{"compound": "Fe13La2Si4", "space_group": "C2/m, No. 12", "method": "PBE", "maximum on-site magnetic moment [Bohr magnetons]": 2.31, "magnetisation μ_0M [T]": 1.15, "modulus of the electron spin polarization P(E_F) [%]": 25, "energy gain of the FM state over the most stable alternative spin configuration [meV per magnetic atom]": 56}
{"compound": "MoTaO4", "space_group": "P21/c, No. 14", "method": "r2SCAN+U", "maximum on-site magnetic moment [Bohr magnetons]": 1.71, "magnetisation μ_0M [T]": 0.00, "energy gain of the FM state over the most stable alternative spin configuration [meV per magnetic atom]": -11.4}
{"compound": "MoWI2Br4", "space_group": "Pmma, No. 51", "method": "r2SCAN+U", "maximum on-site magnetic moment [Bohr magnetons]": 2.29, "magnetisation μ_0M [T]": 0.00, "energy gain of the FM state over the most stable alternative spin configuration [meV per magnetic atom]": -136}
{"compound": "VTaSr2O6", "space_group": "C2, No. 5", "method": "r2SCAN+U", "maximum on-site magnetic moment [Bohr magnetons]": 1.42, "magnetisation μ_0M [T]": 0.00, "energy gain of the FM state over the most stable alternative spin configuration [meV per magnetic atom]": -33}